Calculated properties

When MoBa2O5 (Pna2_1) is calculated with r²SCAN, the magnetic moment is 0.00 μB per formula unit. When Ce4ON3 (Cmmm) is calculated with r²SCAN, the total magnetization is 0.00 μB per formula unit. When CaBe2Ge2-type Co2UP2 is calculated with HISS (remark: other calculations of this phase find no net moment), the total magnetic moment is 2.84 μB per formula unit. We ran PBE+U on BaMn2F7 (C2/c) (remark: another spin order may be lower) and found that its magnetic moment is 9.0 μB per formula unit. We ran r²SCAN on MoTi2C3 (Pnma) and found that its net moment is 0.00 μB/formula unit. When TmPb2SbO6 (C2/c) is calculated with r²SCAN (remark: 4f moments left out), the magnetic moment is 0.00 μB per formula unit. We ran r2SCAN+rVV10 on Tm2RuSn2 (C2/m) (remark: 4f moments left out) and found that its magnetic moment is 0.00 μB/formula unit. We ran HSE06 on α-MnTe (remark: not the ground state) and found that its total magnetic moment is 4.92 μB per formula unit. When Ti7Ge (P-6m2) is calculated with r²SCAN (remark: the magnetic order is undecided), the magnetic moment is 0.74 μB/formula unit. When CoPuC2 (Amm2) is calculated with r2SCAN-L (remark: other calculations of this phase find no net moment), the total spin moment is 4.80 μB/formula unit. We ran r²SCAN on BaMg2O3 (Immm) and found that its magnetic moment per formula unit is 0.00 μB. We ran optB88-vdW on Ga2Cr3Nb3 (Pmm2) and found that its total spin moment per formula unit is 0.19 μB. We ran r²SCAN on Sn4Co4Sr3 (I-43m) and found that its total magnetic moment is 3.18 μB per formula unit. When Ni4W5Sb4 (I4/m) is calculated with GGA-PBE, the magnetic moment is 0.00 μB/formula unit. When La3BiTe2 (Cmmm) is calculated with r2SCAN+rVV10, the magnetic moment is 0.00 μB per formula unit. When Rh4YCa (F-43m) is calculated with GGA-PBE, the net moment per formula unit is 0.00 μB. When CoCu7Al2 (Pm) is calculated with vdW-DF (remark: another spin order may be lower), the magnetic moment is 0.83 μB per formula unit. We ran r2SCAN+U on Ag2Mn3P4O14 (P-1) and found that its magnetic moment per formula unit is 0.00 μB. When RuSbTe4 (P2_1/c) is calculated with r2SCAN+rVV10, the total spin moment is 0.00 μB/formula unit. When La3BiCu2O8 (P4mm) is calculated with r2SCAN+U, the total spin moment per formula unit is 0.00 μB. When VBaH6 (R-3) is calculated with GGA-PBEsol (remark: another spin order may be lower), the total spin moment is 1.04 μB per formula unit. When WMnB4 (Immm) is calculated with GGA-PBEsol (remark: another spin order may be lower), the net magnetic moment is 2.68 μB/formula unit. We ran r²SCAN on Mn4Sc2SiGeC2 (Amm2) (remark: another spin order may be lower) and found that its total magnetic moment is 6.95 μB per formula unit. When Hf8CN4 (R-3m) is calculated with r²SCAN, the magnetic moment is 0.00 μB per formula unit.